First-principles data

Sc2S (space group P63/mmc), (10-10) surface, 11.9 Å film | PBEsol | surface energy 1.39 J/m²
Sr2ZrF8 (space group C2/m) | HSE06 | calculated least direct gap 7.76 eV | calculated band gap with spin-orbit coupling 7.72 eV
GaN covered by Ca₀.₇Si₀.₃O₁.₃ | r²SCAN with hybrid band edges (remark: a learned potential made the glass) | hole barrier 0.871 eV
tetragonal ZrTaO₄ (space group No. 109) | r2SCAN | electron mass (in the ab plane) 1.6 m_e | electron mass (along c) 2.0 m_e
FeNiPt (space group C2) | r2SCAN | resistivity times mean free path along worst axis 11.7 ×10⁻¹⁶ Ω m² | spin polarisation of current 62 %
Bi6O6TeCl4 (space group I4/mmm) | HSE06 | formation energy -1.10 eV per atom
monoclinic Zr₄CoGe₃ (space group No. 6) | r2SCAN | elastic constant (C11) 260 GPa | elastic constant (C12) 79.0 GPa | elastic constant (C13) 75.9 GPa | elastic constant (C22) 202 GPa | elastic constant (C23) 113 GPa | elastic constant (C33) 202 GPa
La8Co2In (space group C2/m) | r2SCAN | largest spin moment within a sphere 0.45 μB
layered LiRhO₂, for T = 300 K | r2SCAN | frequency below which heat is carried (50%) 123 cm-1 | frequency below which heat is carried (90%) 399 cm-1
triclinic LiCl₂ (space group No. 2) | HSE06 | calculated band gap 4.20 eV
non-crystalline C₅₁H₂₀Si₁₆N₁₃ (2.572 g/cm3) | r²SCAN+rVV10 (remark: a learned potential made the glass; the alloy has partly unmixed) | pressure 7.5 GPa
tetragonal GeSeS (space group No. 127) | HSE06 | lowest optical phonon at the zone centre (negative if imaginary) -108.4 cm⁻¹
LaYNi2Te5 (space group C2) | r²SCAN+rVV10 | density 6.81 g/cm³ | energy above competing phases 61 meV/atom | cohesive energy 4.46 eV/atom | states at Fermi level 0.28 per eV per atom
monoclinic BiSc₃S₆ (space group No. 11), S 2p3/2 photoelectron line | HSE06 | binding energy from the valence band top 159.82 eV
GeAsP (space group P21) | r²SCAN+rVV10 and r²SCAN | largest longitudinal e 0.17 C/m² | largest longitudinal d 3.2 pC/N | largest shear d 6.9 pC/N | size of hydrostatic d 3.0 pC/N | largest longitudinal g 28.6 mV m/N | largest thickness coupling k2 0.2 %
tetragonal YSc₂InO (space group No. 123) | r2SCAN | permittivity at 633 nm (ε1) -3.0 | permittivity at 633 nm (ε2) 22